- Cd3BeSe4 (space group #160): PET-OMat-S (machine-learned potential) unit cell volume (hexagonal axes, Z = 3) 639.6 Å³
- BaLaGa (space group P4/nmm): r2SCAN+rVV10 unit cell volume 216.4 Å³, number of formula units Z 2
- Mo2Ru3Al (space group #123): MS2 unit cell volume 84.26 Å³, number of formula units Z 1, volume per atom 14.04 Å³
- Ti2Pd2GaSb (space group #40): DFT (PBEsol) (remark: doubtful: it relaxed to a cell whose proportions differ from the given one's by over 8%) unit cell volume 873.0 Å³, number of atoms in the cell 48
- CaTiZnGa (space group #216): TPSS unit cell volume 305.1 Å³, number of formula units Z 4
- YScNb2O8 (space group #82): DFT (PBEsol) unit cell volume (Z = 2) 274.2 Å³
- B2NAs (space group #187): vdW-DF unit cell volume (4 atoms) 59.95 Å³
- Ba5WN5 (space group #12): r2SCAN+rVV10 unit cell volume (Z = 4) 1140 Å³
- RuPt6Ag3 (space group #156): MACE-MPA-0 (machine-learned potential) unit cell volume (Z = 1) 160.4 Å³
- Co3Ni12Rh (space group P4/mmm): DFT (r2SCAN) unit cell volume 173.9 Å³, number of atoms in the cell 16
- low-temperature LaIr2Si2: DFT (r2SCAN) unit cell volume 176.6 Å³, number of formula units Z 2
- NaP5 (space group #62): r2SCAN+rVV10 unit cell volume 494.9 Å³, number of atoms in the cell 24, volume per atom 20.62 Å³
- KAg2VO4 (space group #140): r2SCAN+rVV10 unit cell volume 545.9 Å³, number of formula units Z 4, volume per atom 17.06 Å³
- Zr4RuPd (space group #123): PET-OMat-S (machine-learned potential) unit cell volume 118.0 Å³, number of atoms in the cell 6
- Pd6NiAl2 (space group #69): DFT (PBEsol) unit cell volume 495.5 Å³, number of atoms in the cell 36, volume per atom 13.76 Å³
- Cs2K2Ge3Ta2SiO15 (space group #1): DFT (r2SCAN) unit cell volume (25 atoms) 416.2 Å³
- Pd2Pt6In (space group #44): SevenNet-l3i5 (machine-learned potential) unit cell volume (Z = 2) 288.8 Å³
- HfVSnS6 (space group Cm): r2SCAN+rVV10 unit cell volume 383.8 Å³, number of formula units Z 2
- Sc5BiSe4 (space group #71): PET-OMat-S (machine-learned potential) unit cell volume (Z = 2) 439.5 Å³
- PbSn3O8 (space group #148): r2SCAN+rVV10 unit cell volume (hexagonal axes, Z = 3) 410.4 Å³
- La3MgIn12 (space group P4/mmm): DFT (r2SCAN) unit cell volume 422.2 Å³, number of atoms in the cell 16
- Au2CO3 (space group #11): DFT (r2SCAN) unit cell volume (Z = 2) 164.8 Å³
- CoBO3 (space group #163): DFT (r2SCAN) unit cell volume (20 atoms) 157.0 Å³
- ZrNbSi4 (space group C2/m): DFT (r2SCAN) unit cell volume 379.3 Å³, number of formula units Z 4